amorphous Ge–Se–S (8 at.% Ge, 61 at.% Se and 31 at.% S) by r2SCAN+rVV10 (remark: a learned potential made the glass) → vibrational entropy S_vib at 300 K 4.79 k_B per atom, zero-point energy 31.1 meV/atom
Sr8BiSb5 (No. 82) by r2SCAN+rVV10 → energy above the convex hull 29 meV/atom, cohesive energy Ec 3.50 eV per atom, density of states at the Fermi level 0.81 per eV per atom, γ_bare 26.9 mJ/(mol K²), density ρ 5.09 g/cm^3, formation energy with SOC -1.219 eV per atom
SrAgSeF (No. 129) by DFT (r2SCAN) → vibrational entropy S_vib at T = 50 K 23.6 J/(mol K), vibrational entropy S_vib at T = 100 K 62.0 J/(mol K), vibrational entropy S_vib at T = 200 K 118.4 J/(mol K), vibrational entropy S_vib at T = 298 K 155.2 J/(mol K), vibrational entropy S_vib at T = 600 K 223.2 J/(mol K), vibrational entropy S_vib at T = 1000 K 273.6 J/(mol K)
YTi5 (No. 189) by DFT (r2SCAN) → energy above the convex hull 146 meV/atom, cohesive energy Ec 4.44 eV per atom, density of states at the Fermi level 0.90 per eV per atom, γ_bare 12.66 mJ/(mol K²), density ρ 4.61 g/cm^3
WCo2Al3 (P4/mmm) by PBEsol+DMFT → linear specific heat coefficient γ 16.374 mJ/(mol K²)
Ni2CoTeO6 (No. 146) by r2SCAN+U → constant-volume heat capacity (Cv, 50 K) 19 J/(mol K), constant-volume heat capacity (Cv, 100 K) 67 J/(mol K), constant-volume heat capacity (Cv, 200 K) 146 J/(mol K), constant-volume heat capacity (Cv, 298 K) 188 J/(mol K), constant-volume heat capacity (Cv, 600 K) 231 J/(mol K), constant-volume heat capacity (Cv, 1000 K) 242 J/(mol K)
B11 TiAu (No. 129) by DFT (r2SCAN) → min. optical phonon freq. at Γ (imag. as negative) 100.4 1/cm, coefficient of linear expansion at 300 K averaged over the three principal axes 9.855 ppm/K, mode-averaged Grüneisen parameter at T = 300 K 1.963, Cp(300 K) 48.50 J/(mol K), entropy at 298.15 K 71.12 J/(mol K)
Sr3CoIrO6 (C2/c) by r2SCAN+U → vibrational entropy S_vib at T = 50 K 19 J/(mol K), vibrational entropy S_vib at T = 100 K 73 J/(mol K), vibrational entropy S_vib at T = 200 K 179 J/(mol K), vibrational entropy S_vib at T = 298 K 264 J/(mol K), vibrational entropy S_vib at T = 600 K 437 J/(mol K), vibrational entropy S_vib at T = 1000 K 573 J/(mol K)
SrPdCuIn (R3m) by DFT (r2SCAN) → energy above the convex hull 83 meV/atom, cohesive energy Ec 3.50 eV per atom, density of states at the Fermi level 0.46 per eV per atom, γ_bare 4.32 mJ/(mol K²), density ρ 6.49 g/cm^3
half-Heusler MgAuSn by DFT (r2SCAN) → vibrational entropy S_vib at T = 50 K 17.1 J/(mol K), vibrational entropy S_vib at T = 100 K 46.2 J/(mol K), vibrational entropy S_vib at T = 200 K 89.4 J/(mol K), vibrational entropy S_vib at T = 298 K 117.3 J/(mol K), vibrational entropy S_vib at T = 600 K 168.3 J/(mol K), vibrational entropy S_vib at T = 1000 K 206.4 J/(mol K)
Ca3Zn2Sb4 (No. 12) by r2SCAN+rVV10 → energy above the convex hull 117 meV/atom, cohesive energy Ec 3.05 eV per atom, density of states at the Fermi level 0.39 per eV per atom, γ_bare 8.28 mJ/(mol K²), density ρ 5.11 g/cm^3, formation energy with SOC -0.702 eV per atom
Sc2Ni2Zn (Immm), -2.25% biaxial strain in the (010) plane by PBEsol+DMFT → linear specific heat coefficient γ 8.435 mJ/(mol K²)